Computed values

According to rMS-RPBEl, Sc2GaC [R3m] has a volume of 17.6 Å³ per atom.
At the r2SCAN meta-GGA level, ZnPtPd2 [P4/mmm] shows a volume of 14.5 Å³ per atom.
At the PET-OMAD-S (machine-learned potential) level, Hg3Pt3Sc2Zr [Amm2] shows a volume of 18.6 Å³ per atom.
At the r2SCAN+rVV10 level, SnNa2GeSe4 [Pmn21] shows a volume of 28.2 Å³ per atom.
At the r2SCAN+rVV10 level, Np2NaCs3Se6 [C2/m] shows a volume of 32.9 Å³ per atom.
At the SevenNet-0+D3(BJ) (machine-learned potential) level, Bi3AsSe6 [R3m] ((0001)-plane biaxial strain: +1%) shows a volume of 27.0 Å³ per atom.
According to PET-OMat-S (machine-learned potential), GeTa2C2Sn [I-4m2] has a volume of 17.6 Å³ per atom.
According to r2SCAN+D3(BJ), Cu2As2SeS [Pc] has a volume of 17.3 Å³ per atom.
According to PET-OMat-S (machine-learned potential), GaNi2Hf3 [P4/mmm] has a volume of 16.8 Å³ per atom.
At the r2SCAN meta-GGA level, TaRuPd2 [P4/mmm] shows a volume of 14.9 Å³ per atom.
According to r2SCAN meta-GGA, ZnAu2Cu2 [C2/m] has a volume of 14.4 Å³ per atom.
According to r2SCAN meta-GGA, MgZn2S3 [Cmc21] has a volume of 20.6 Å³ per atom.